Computed values

Q: What does HSE06 hybrid DFT give for Fr2CoSiO4 [No. 36]?
A: The theoretical Eg^dir is 3.86 eV and the theoretical band gap including spin-orbit coupling is 3.86 eV.

Q: What does DFT (PBEsol) give for the sodium indium hafnium fluoride NaInHfF6 [No. 149]?
A: The CBM effective mass is 0.72 m_e.

Q: What does r2SCAN meta-GGA give for Mo5Si3C [No. 193]?
A: The formation energy from the elements is -0.32 eV atom⁻¹.

Q: What does r²SCAN+rVV10 with HSE06 band edges give for a vanadium dopant on a tungsten site in 3R-WS2 [No. 160] (in the growth regime where the defect forms most readily)?
A: The energy of formation for net charge 0 with the electron chemical potential at the VBM is 0.20 eV and the energy of formation for net charge -1 with the electron chemical potential at the VBM is 0.29 eV.

Task: estimate the r2SCAN meta-GGA result for the (110) surface plane of magnesium chromium oxide MgCrO4 [No. 12] (outermost layer a half-occupied layer of O, subsurface a half-occupied layer of O and Cr).
Answer: occupied surface-state energy relative to the VBM 0.19 eV and direction-averaged surface stress (tensile positive) 1.5 N/m

Q: What does r2SCAN meta-GGA give for the Fe-Cu-Ga compound Fe2CuGa [No. 123]?
A: The electric field gradient (EFG) Vzz at gallium nuclei is -4.01 ×10²¹ V/m², the Ga quadrupolar asymmetry parameter ηQ is 0.00, the absolute value of eQV_zz/h at the gallium nucleus is 16.6 MHz and the highest Ga NQR frequency is 8.28 MHz.

Task: estimate the DFT (PBEsol) result for MgY2Zn2Cd2 [P1].
Answer: density of states within about 0.4 eV of the Fermi energy 0.600 states/eV per atom and energy relative to the C2/m ordering 10.15 meV per atom

Task: estimate the r²SCAN+rVV10 result for amorphous La60Zr40 oxide (remark: a learned potential made the glass; this method failed its lab check; its conductivities tend to be low).
Answer: Allen–Feldman κ at 600 K 0.898 W/(m K)

Task: estimate the r2SCAN meta-GGA result for usovite (Ba2CaMgAl2F14) (300 K).
Answer: single-grain lattice thermal conductivity κl (a axis, 100 nm grain) 1.2 W/(m K), single-grain lattice thermal conductivity κl (b axis, 100 nm grain) 1.6 W/(m K) and κL ∥ c (within one 100 nm grain) 1.2 W/(m K)

Q: What does r2SCAN meta-GGA give for SrSc2O4 [Pnma]?
A: The r2SCAN Boltzmann-transport lattice thermal conductivity κl along the best-conducting direction at 300 K is 11.10 W/(m K).

Task: estimate the a dielectric-dependent hybrid + SOC result for β-(AlxGa1−x)2O3 (x = 0.75)/β-Ga2O3, pseudomorphic on β-Al0.75Ga1.25O3(010).
Answer: ΔEc (β-Ga2O3 relative to β-Al1.5Ga0.5O3) -1.519 eV, theoretical band gap Eg of β-Al1.5Ga0.5O3 6.861 eV and theoretical band gap Eg of β-Ga2O3 5.204 eV

Task: estimate the a dielectric-dependent hybrid + SOC result for β-Al1.5In0.5O3/β-AlGaO3 on β-Ga2O3(001).
Answer: ΔEc (β-AlGaO3 relative to β-Al1.5In0.5O3) 0.080 eV, theoretical band gap Eg of β-Al1.5In0.5O3 6.107 eV and theoretical band gap Eg of β-AlGaO3 6.044 eV